{"formula": "BaAu2In2", "sg": "C2/m", "xc": "r2SCAN meta-GGA", "energy above the ground-state hull [meV/atom]": 39, "energy of cohesion [eV per atom]": 3.36, "DOS at the Fermi level [per eV per atom]": 0.51, "unrenormalised electronic heat capacity coefficient [mJ/(mol K²)]": 6.00, "ρ [g cm⁻³]": 9.36, "spin-orbit-corrected formation energy per atom [eV per atom]": -0.624}